First-principles data

1. BaIn2TeSe3 (C2, #5): r²SCAN+SOC unit-cell volume (14 atoms) 470.9 Å³, volume per atom 33.64 Å³
2. HfTiCo2B6 (C2/m): MACE-MPA-0 (machine-learned potential) unit-cell volume 346.9 Å³, number of atoms in the cell 40, volume per atom 8.671 Å³
3. LiLu5Ti2O12 (P21/c, #14): r²SCANh unit-cell volume 456.4 Å³, number of formula units Z 2
4. Rb2Ga2Se3S (P1, #1): r²SCAN-L unit-cell volume 249.2 Å³, number of formula units Z 1
5. Ca3PrGe4 (Pmm2, #25): MS2 unit-cell volume 196.2 Å³, number of formula units Z 1
6. Ba3NiTa2O9 (P-3m1, #164): BLYP unit-cell volume (15 atoms) 215.5 Å³
7. MnCu2P2 (P-4m2, #115): DFT (r2SCAN) unit-cell volume 79.30 Å³, number of formula units Z 1
8. HfZrPtS6 (Cm): rVV10 unit-cell volume (18 atoms) 391.1 Å³